When L12 Ir3Ti (space group Pm-3m, no. 221) (under biaxial strain of -2% in the (111) plane) is calculated with MACE-MPA-0 (machine-learned potential), the lowest optical-branch frequency at the BZ center (negative for an imaginary mode) is 126.3 cm-1.